Computed values

According to DFT (r2SCAN), Ca₅YGa₆ [No. 71] has an absorption of a small sphere in water (400 to 700 nm) of 19 μm²/μm³ and an absorption of a small sphere in water (700 to 1350 nm) of 6.5 μm²/μm³.

According to DFT (r2SCAN), TiNiPdIn [F-43m] has an absorption of a small sphere in water (400 to 700 nm) of 12 μm²/μm³ and an absorption of a small sphere in water (700 to 1350 nm) of 6.7 μm²/μm³.

At the DFT (r2SCAN) level, LaHfIr₂Al [No. 119] shows an absorption of a small sphere in water (400 to 700 nm) of 14 μm²/μm³ and an absorption of a small sphere in water (700 to 1350 nm) of 6.5 μm²/μm³.

At the DFT (r2SCAN) level, Ca₂Au₃Zn₄Ga [No. 115] shows an absorption of a small sphere in water (400 to 700 nm) of 22 μm²/μm³ and an absorption of a small sphere in water (700 to 1350 nm) of 3.3 μm²/μm³.

At the DFT (r2SCAN) level, Sc₂MgHf [No. 166] shows an absorption of a small sphere in water (400 to 700 nm) of 19 μm²/μm³ and an absorption of a small sphere in water (700 to 1350 nm) of 5.0 μm²/μm³.

According to DFT (r2SCAN), Cu₃In [No. 139] has an absorption of a small sphere in water (400 to 700 nm) of 23 μm²/μm³ and an absorption of a small sphere in water (700 to 1350 nm) of 1.2 μm²/μm³.

At the DFT (r2SCAN) level, MgCo₃Ga₂ [No. 123] shows an absorption of a small sphere in water (400 to 700 nm) of 18 μm²/μm³ and an absorption of a small sphere in water (700 to 1350 nm) of 5.3 μm²/μm³.

According to DFT (r2SCAN), Nb₂MoRu₅B₂ [No. 127] has an absorption of a small sphere in water (400 to 700 nm) of 5.6 μm²/μm³ and an absorption of a small sphere in water (700 to 1350 nm) of 2.2 μm²/μm³.

At the r2SCAN+rVV10 level, Sr₆Au₂Ga [No. 69] shows an absorption of a small sphere in water (400 to 700 nm) of 51 μm²/μm³ and an absorption of a small sphere in water (700 to 1350 nm) of 8.1 μm²/μm³.

At the DFT (r2SCAN) level, Hf₅Ru₆Zn [No. 71] shows an absorption of a small sphere in water (400 to 700 nm) of 9.6 μm²/μm³ and an absorption of a small sphere in water (700 to 1350 nm) of 5.8 μm²/μm³.

At the DFT (r2SCAN) level, Fe₃Se₄ (triiron tetraselenide) [No. 12] shows an absorption of a small sphere in water (400 to 700 nm) of 20 μm²/μm³ and an absorption of a small sphere in water (700 to 1350 nm) of 6.4 μm²/μm³.

According to DFT (r2SCAN), Ca3Ga3Al [C2/m] has an absorption of a small sphere in water (400 to 700 nm) of 17 μm²/μm³ and an absorption of a small sphere in water (700 to 1350 nm) of 5.9 μm²/μm³.

According to DFT (r2SCAN), Mg2AlSn [I4/mmm] has an absorption of a small sphere in water (400 to 700 nm) of 6.6 μm²/μm³ and an absorption of a small sphere in water (700 to 1350 nm) of 3.2 μm²/μm³.

According to DFT (r2SCAN), MoRh₆Ga [No. 123] has an absorption of a small sphere in water (400 to 700 nm) of 6.5 μm²/μm³ and an absorption of a small sphere in water (700 to 1350 nm) of 2.3 μm²/μm³.

According to DFT (r2SCAN), MoNi₂Rh [No. 59] has an absorption of a small sphere in water (400 to 700 nm) of 6.6 μm²/μm³ and an absorption of a small sphere in water (700 to 1350 nm) of 2.4 μm²/μm³.

According to DFT (r2SCAN), Nb₃Rh₄In [No. 51] has an absorption of a small sphere in water (400 to 700 nm) of 11 μm²/μm³ and an absorption of a small sphere in water (700 to 1350 nm) of 3.8 μm²/μm³.